Calculated properties

r2SCAN meta-GGA predicts that ruthenium-99 Mössbauer spectra of RuSbTe in Pmn21 has an isomer shift against Ru metal (Ru) of -0.54 mm/s, a quadrupole coupling (Ru) of 0.59 mm/s, a field gradient Vzz (Ru) of 7.65 ×10²¹ V/m² and a field gradient's asymmetry (Ru) of 0.65.
r2SCAN meta-GGA gives ruthenium-99 Mössbauer spectra of La2Ru3Ir in R-3m an isomer shift against Ru metal (Ru) of 0.08 mm/s, a quadrupole coupling (Ru) of -0.46 mm/s, a field gradient Vzz (Ru) of -5.89 ×10²¹ V/m² and a field gradient's asymmetry (Ru) of 0.22.
r2SCAN meta-GGA gives the 99Ru Mössbauer spectrum of PaRuGa2 in P21/m an isomer shift against Ru metal (Ru) of -0.18 mm/s, a quadrupole coupling (Ru) of 1.66 mm/s, a field gradient Vzz (Ru) of 21.5 ×10²¹ V/m² and a field gradient's asymmetry (Ru) of 0.22.
r2SCAN meta-GGA gives ruthenium-99 Mössbauer spectra of Mn6RuIr in P4/m an isomer shift against Ru metal (Ru) of -0.12 mm/s, a quadrupole coupling (Ru) of -0.02 mm/s, a field gradient Vzz (Ru) of -0.24 ×10²¹ V/m² and a field gradient's asymmetry (Ru) of 0.00.